First-principles data

C14H15N3 (space group Cc) / r2SCAN+rVV10 shifted to the HSE06 gap / refractive index at long wavelengths 1.81 / electronic permittivity 3.29 / refractive index at 589 nm 1.87 / birefringence at long wavelengths 0.097 / birefringence at 589 nm 0.103 / Abbe number 19